Computed values

formula  symmetry  theory  elastic constant (C11) [GPa]  elastic constant (C12) [GPa]  elastic constant (C13) [GPa]  elastic constant (C33) [GPa]  elastic constant (C44) [GPa]  elastic constant (C14) [GPa]
La8O5N3  #166  r2SCAN  222  84.0  93.6  205  76.7  -12.7